Simulation summary

[r²SCAN+rVV10] monoclinic Rb2GeTe2S (C2/m, #12): unit cell volume = 895.7 Å³, number of formula units Z = 4
[LDA] gamma-TiCu (P4/nmm): cell volume (4 atoms) = 52.98 Å³